Computed values

Au2Bi (space group P63/mmc); PET-OMAD-S (machine-learned potential); cell volume: 125.6 Å³; number of atoms in the cell: 6
tetragonal MoPd5Si4 (space group P4/mmm); MACE-MPA-0 (machine-learned potential); unit-cell volume (Z = 1): 141.0 Å³; volume per atom: 14.10 Å³